DFT results

Q: What does PBEsol+DMFT give for C₄Hf₃Mo in Pm-3m, No. 221?
A: The electronic heat capacity coefficient γ is 7.112 mJ/(mol K²).

Q: What does PBEsol+DMFT give for ordered TaNi₆Al₀.₅Ga₀.₅ in I4/mmm, No. 139?
A: The electronic heat capacity coefficient γ is 3.216 mJ/(mol K²).